DFT results

CsBrF2 (#166) by DFT-r2SCAN → cell volume V (hexagonal axes, 12 atoms) 371.5 Å³, volume per atom 30.96 Å³
Ag2HgGeTe2S2 (#31) by r2SCAN+rVV10 → cell volume V 432.0 Å³, number of formula units Z 2, volume per atom 27.00 Å³
SnHgSTe (#160) by DFT (LDA) → volume of the conventional unit cell (hexagonal axes) 383.1 Å³, number of formula units Z 3
VGeSi (#99) by DFT (LDA) → unit cell volume (12 atoms) 158.3 Å³
TlCl (thallium chloride) (#62) by r2SCAN+rVV10 → unit-cell volume (8 atoms) 236.8 Å³, volume per atom 29.60 Å³
Li2MgS2 (#164) by r2SCANh → cell volume 160.0 Å³, number of formula units Z 2
LaSi4C4 (#187) by DFT-r2SCAN → unit cell volume 165.8 Å³, number of atoms in the cell 9
POF3 (phosphoryl fluoride) (#166) by r2SCAN+D4 → volume of the conventional unit cell (hexagonal axes) 454.2 Å³, number of atoms in the cell 30